First-principles data

crystal  symmetry  functional  N(EF) [per eV per atom]
V₆CrCo  Pm-3  DFT-r2SCAN  0.91
Ni₁₄SnSb  P4/mmm  DFT-r2SCAN  0.95
La₃Ag₂Ga  P-3m1  DFT-r2SCAN  0.88
Ni₈Al₂P  Immm  DFT-r2SCAN  0.53
Ni₂Se₃  P-31c  DFT-r2SCAN  0.43
Ca2CoAgN  P4/mmm  DFT-r2SCAN  0.41
La2Cu5Ga  Cmcm  DFT-r2SCAN  0.67
Mg₂PdBi₂  Ibam  DFT-r2SCAN  0.42